Simulation summary

HfP2 (space group Pnma)
functional: r2SCAN
plasma frequency: 2.09 eV
rms Fermi velocity: 4.88 ×10⁵ m/s
resistivity times mean free path: 60.0 ×10⁻¹⁶ Ω m²
lowest plasma frequency: 1.47 eV
highest plasma frequency: 2.48 eV
resistivity times mean free path along best axis: 40.8 ×10⁻¹⁶ Ω m²

SrAu₅Al₃ (space group Cmcm)
functional: r2SCAN
plasma frequency: 4.28 eV
rms Fermi velocity: 6.32 ×10⁵ m/s
resistivity times mean free path: 17.8 ×10⁻¹⁶ Ω m²
lowest plasma frequency: 3.77 eV
highest plasma frequency: 5.05 eV
resistivity times mean free path along best axis: 13.2 ×10⁻¹⁶ Ω m²

Ti₅Al (space group P6̄2m)
functional: r2SCAN
plasma frequency: 2.78 eV
rms Fermi velocity: 2.62 ×10⁵ m/s
resistivity times mean free path: 17.1 ×10⁻¹⁶ Ω m²
lowest plasma frequency: 2.61 eV
highest plasma frequency: 3.10 eV
resistivity times mean free path along best axis: 14.3 ×10⁻¹⁶ Ω m²

Hf3Ni (space group Cmcm)
functional: r2SCAN
plasma frequency: 2.57 eV
rms Fermi velocity: 2.09 ×10⁵ m/s
resistivity times mean free path: 16.7 ×10⁻¹⁶ Ω m²
lowest plasma frequency: 2.19 eV
highest plasma frequency: 3.18 eV
resistivity times mean free path along best axis: 11.6 ×10⁻¹⁶ Ω m²

In3Ga2 (space group C2/c)
functional: r2SCAN
plasma frequency: 6.48 eV
rms Fermi velocity: 9.81 ×10⁵ m/s
resistivity times mean free path: 12.1 ×10⁻¹⁶ Ω m²
lowest plasma frequency: 5.70 eV
highest plasma frequency: 7.63 eV
resistivity times mean free path along best axis: 9.54 ×10⁻¹⁶ Ω m²

Zr₂TaCu₆ (space group P6/mmm)
functional: r2SCAN
plasma frequency: 4.71 eV
rms Fermi velocity: 5.36 ×10⁵ m/s
resistivity times mean free path: 12.6 ×10⁻¹⁶ Ω m²
lowest plasma frequency: 3.92 eV
highest plasma frequency: 5.98 eV
resistivity times mean free path along best axis: 8.27 ×10⁻¹⁶ Ω m²

NaYbP₂S₆ (space group P1̄)
functional: r2SCAN
plasma frequency: 0.46 eV
rms Fermi velocity: 0.61 ×10⁵ m/s
resistivity times mean free path: 173 ×10⁻¹⁶ Ω m²
lowest plasma frequency: 0.30 eV
highest plasma frequency: 0.61 eV
resistivity times mean free path along best axis: 120 ×10⁻¹⁶ Ω m²

Eu2PI (space group R-3m)
functional: r2SCAN+rVV10
plasma frequency: 0.84 eV
rms Fermi velocity: 1.52 ×10⁵ m/s
resistivity times mean free path: 135 ×10⁻¹⁶ Ω m²
lowest plasma frequency: 0.67 eV
highest plasma frequency: 0.92 eV
resistivity times mean free path along best axis: 116 ×10⁻¹⁶ Ω m²

La3Ni2Ga4 (space group C2/m)
functional: r2SCAN
plasma frequency: 2.43 eV
rms Fermi velocity: 3.42 ×10⁵ m/s
resistivity times mean free path: 30.9 ×10⁻¹⁶ Ω m²
lowest plasma frequency: 1.72 eV
highest plasma frequency: 3.23 eV
resistivity times mean free path along best axis: 19.1 ×10⁻¹⁶ Ω m²

AgAu₂Zn₆ (space group C2/m)
functional: r2SCAN
plasma frequency: 8.23 eV
rms Fermi velocity: 13.3 ×10⁵ m/s
resistivity times mean free path: 10.0 ×10⁻¹⁶ Ω m²
lowest plasma frequency: 7.74 eV
highest plasma frequency: 8.51 eV
resistivity times mean free path along best axis: 9.23 ×10⁻¹⁶ Ω m²

SrMgIrO₆ (space group P312)
functional: r2SCAN
plasma frequency: 0.70 eV
rms Fermi velocity: 1.05 ×10⁵ m/s
resistivity times mean free path: 116 ×10⁻¹⁶ Ω m²
lowest plasma frequency: 0.59 eV
highest plasma frequency: 0.75 eV
resistivity times mean free path along best axis: 107 ×10⁻¹⁶ Ω m²

Sr₂MnPd₃Sb₄ (space group P4̄m2)
functional: r2SCAN
plasma frequency: 2.95 eV
rms Fermi velocity: 4.84 ×10⁵ m/s
resistivity times mean free path: 30.3 ×10⁻¹⁶ Ω m²
lowest plasma frequency: 0.87 eV
highest plasma frequency: 3.56 eV
resistivity times mean free path along best axis: 20.9 ×10⁻¹⁶ Ω m²